crystal	symmetry	functional	remark	result
amorphous Ta44Al36Hf20 oxide	-	DFT (r2SCAN)	a learned potential made the glass	static dielectric constant 13.824
AlZrIr2	P4/mmm	DFT (r2SCAN)	-	minimum Ir–Al interatomic distance 2.61 angstrom; minimum Ir–Zr interatomic distance 2.86 angstrom